Computed values

Within DFT-r2SCAN, Mg2GeS4 (Cmcm) is found to have a net magnetic moment of 0.00 μB per atom.
CaFeCoAs2 (I-4m2) was studied in DFT-r2SCAN, where its net magnetic moment equals 0.00 μB per atom.
LaTaCuSi (Cmcm) was studied in DFT-r2SCAN, where its net magnetic moment equals 0.00 μB per atom.
Within DFT-r2SCAN, BaHf5Sn3 (Pmmn) is found to have a net magnetic moment of 0.00 μB per atom.